HSE06 gives CdMnCrS4 (Imma) a calculated gap of one spin of 2.13 eV.
r2SCAN+rVV10 predicts that C13H14AgClN2O4S2 (P-1) has an energy of formation of -0.05 eV/atom.
r2SCAN+rVV10 with HSE06 band edges predicts that a missing copper atom in AgCuSnTe4Zn (I-4) (growth conditions most conducive to defect formation) has a formation energy with Fermi level at valence band top (charge 0) of 0.44 eV and a formation energy with Fermi level at valence band top (charge -1) of 0.49 eV.
r2SCAN+D4 gives Ga9Sb7Se9 (P3) a density of 4.91 g/cm³ and an energy above competing phases of 41 meV/atom.